formula & symmetry & system & functional & remark & result \\
\hline
Y2Pt3PdSn2 & P3m1, trigonal & same cell size and shape as Y2Pt3PdGa2 & DFT-r2SCAN & - & D(E) averaged from about 0.2 eV below to about 0.2 eV above E_F 0.387 states/eV per atom; Voigt–Reuss–Hill shear modulus 65.78 GPa; Hill-averaged Young's modulus 177.1 GPa; elastic stiffness constant C11 315.9 GPa; elastic stiffness constant C12 192.6 GPa; elastic stiffness constant C13 135.5 GPa \\
SrIr3Cu2 & P6/mmm, hexagonal & - & DFT-r2SCAN & - & Néel transition temperature 250 K; T_MF 329 K; Θ_CW 235 K; magnon bandwidth W 561 meV; largest spin-wave velocity 61 km/s \\
In2Ga3N5 & R3m, rhombohedral & - & DFT-PBEsol & doubtful: the gap is so narrow that the bands may be inverted & electron effective mass 0.05 mₑ \\
VMoZn4 & F-43m & - & DFT-r2SCAN & - & V local moment -1.75 μ_B; Mo local moment 1.53 μ_B \\
La3CuO6 & P2/m, monoclinic & - & DD-r²SCANH & - & computed band-gap energy 2.74 eV \\
tricopper silicide (001) & Pmmn, orthorhombic & - & DFT-r2SCAN & - & work function Φ 4.58 eV \\
VRuPt2 & P4/mmm, tetragonal & - & r²SCAN + spin-orbit coupling & - & m_orb(V) for M ∥ a 0.011 μ_B \\
SnGe4Si & Imm2, orthorhombic & - & DFT-HSE06 & - & computed band-gap energy 0.52 eV \\
C8H18Cu3N12O6S2 & P-1, triclinic & - & DFT-HSE06 & - & computed band-gap energy 2.92 eV \\
CoTaO4 & P2/c, monoclinic & - & r²SCAN+U shifted to the HSE06 gap & - & refractive index extrapolated to infinite wavelength 2.37; electronic part of the relative permittivity (ε_el) 5.64; refractive index at 589 nm 2.48; long-wavelength Δn 0.096; birefringence (λ = 589 nm) 0.114; Abbe number (ν_d) 17 \\
amorphous Si4O5N2 & - & N on O's site, mean over sites & DFT-HSE06 & this method failed its lab check in oxides; a learned potential made the glass; HSE06 spreads holes too much in silica & ε(−1/0) − E_v 1.91 eV; E_c − ε(−1/0) 3.54 eV \\
Ca2AuSi2 & C2/m & (20-1) surface & DFT-r2SCAN & - & γ_surf 0.79 J m-2 \\